DFT results

| Formula | Space group | System | Functional | Remark | Result |
|---|---|---|---|---|---|
| Sr2CuGe3 | Fmmm | - | r²SCAN | - | electron-phonon coupling parameter λ$_{ep}$ 0.13; share of the total EPC constant due to the three lowest-frequency phonon branches 13 %; superconducting transition temperature 0.00 K; superconducting Tc from anisotropic theory 0.00 K; γ (with electron-phonon mass enhancement) 1.9 mJ/(K² mol of formula units); electronic density of states N(E$_{F}$) for both spin directions 0.12 per eV per atom |
| cubic HoRh(110) on top of orthorhombic TlI(010) | - | - | r2SCAN+rVV10 | this method failed a lab check: work of separation | W$_{sep}$ 1.06 J m-2 |
| ordered Ga$_{0.25}$Al$_{0.75}$N | No. 31 | (010) surface, terminated by GaAlN$_{2}$ over Al$_{2}$N$_{2}$, from the bulk band edges | r²SCAN | - | surface electron affinity 2.04 eV |
| Ag$_{2}$CdCl$_{4}$ | No. 12 | - | HSE06 | doubtful: it includes the strain energy of another functional's geometry | heat of formation -0.83 eV/atom |